Simulation summary

V2CH2 (space group P-3m1, #164); DFT-PBEsol; unit cell volume: 35.85 Å³; number of atoms in the cell: 5
ZrSi5N8 (space group I-4, #82); PET-MAD-S 1.6 (machine-learned potential); conventional cell volume: 294.1 Å³; number of formula units Z: 2
KNi2Se2 (space group I4/mmm, #139); revTPSS; cell volume (Z = 2): 197.1 Å³; volume per atom: 19.71 Å³
Ag4Zn2Sn2SOTe6 (space group Cm, #8); DFT (r2SCAN); conventional cell volume: 900.5 Å³; number of formula units Z: 2
CdZnTiSe4 (space group I-4, #82); DFT (r2SCAN); cell volume V: 373.4 Å³; number of atoms in the cell: 14
LiLaS2 (space group R3m, #160); vdW-DF-C09; conventional cell volume (hexagonal axes, 12 atoms): 287.4 Å³
rock-salt GeS (space group Fm-3m); PW91; unit cell volume (8 atoms): 161.1 Å³
Cs2AgAuBr6 (space group Fm-3m, #225); r²SCAN+rVV10; unit cell volume: 1238 Å³; number of formula units Z: 4
PtNiSi (space group F-43m); DFT-PBE; unit cell volume (Z = 4): 177.4 Å³; volume per atom: 14.78 Å³
La6Au2CN (space group P21/c, #14); DFT (r2SCAN); conventional cell volume (Z = 2): 525.0 Å³; volume per atom: 26.25 Å³
rock salt KF; revPBE; unit cell volume (8 atoms): 171.3 Å³
Cu3Be (space group P4/mmm, #123); DFT (r2SCAN); unit cell volume (4 atoms): 41.88 Å³
YTe2 (space group P4/nmm, #129); r²SCAN+rVV10; unit cell volume: 173.5 Å³; number of formula units Z: 2
Ta2VCrNi2 (space group Amm2, #38); DFT-PBE; unit cell volume: 327.6 Å³; number of formula units Z: 4; volume per atom: 13.65 Å³
VPtS4 (space group P2/m, #10); DFT (LDA); unit cell volume (Z = 1): 100.6 Å³
Ba2V2Te2O11 (space group P21/m, #11); DFT (r2SCAN); cell volume: 554.5 Å³; number of formula units Z: 2
AgAlSnS4 (space group C2); hybrid DFT (HSE06); volume of the unit cell (42 atoms): 1019 Å³
Al2Te3 (space group R3); DFT (LDA); conventional cell volume (hexagonal axes, Z = 6): 909.7 Å³
CuGa3P2Te2 (space group P-4m2); WC; unit-cell volume (8 atoms): 190.7 Å³
wurtzite InN (space group P63mc); DFT (r2SCAN); cell volume: 62.56 Å³; number of formula units Z: 2; volume per atom: 15.64 Å³
zinc-blende InP (space group F-43m); DFT-PBEsol; unit-cell volume: 203.2 Å³; number of atoms in the cell: 8
CdI2-type TiTe2; vdW-DF2; unit cell volume (Z = 1): 94.59 Å³; volume per atom: 31.53 Å³
NbW6Al (space group P4/mmm, #123); DFT-PBEsol; unit cell volume: 126.2 Å³; number of formula units Z: 1
Ni2CrS4 (space group I-42m, #121); rVV10; volume of the conventional unit cell: 263.8 Å³; number of formula units Z: 2
Na2CaSnS4 (space group I-42m, #121); DFT (r2SCAN); unit cell volume (Z = 2): 359.0 Å³
SnGeS3Se (space group P1, #1); r²SCAN+D3(BJ); unit cell volume: 157.9 Å³; number of formula units Z: 1
Sn2SeS (space group P4/mmm, #123); SevenNet-0 (machine-learned potential); unit cell volume (4 atoms): 105.7 Å³; volume per atom: 26.42 Å³
rock-salt NbC (space group Fm-3m); DFT (r2SCAN); conventional cell volume (8 atoms): 90.02 Å³
Rb2Pd3S4 (space group Fddd, #70); DFT-PBEsol; unit cell volume: 1740 Å³; number of formula units Z: 8; volume per atom: 24.17 Å³
CsRbSBr3I3 (space group R3m, #160); PET-MAD-S 1.6 (machine-learned potential); cell volume (hexagonal axes, 27 atoms): 1012 Å³
Ca2MgAl3 (space group R-3m, #166); vdW-DF3-opt1; conventional cell volume (hexagonal axes, Z = 3): 399.3 Å³
CuPd5S8 (space group F-43m); DFT (r2SCAN); cell volume: 1000 Å³; number of formula units Z: 4; volume per atom: 17.86 Å³